First-principles data

Q: What does PBEsol give for Al$_{2}$Au$_{5}$ (C2/c, No. 15)?
A: The reflectance at 589 nm is 65.42 %, the refractive index at 589 nm is 2.216, the extinction coefficient at 589 nm is 3.910 and the extinction coefficient at 193 nm is 1.602.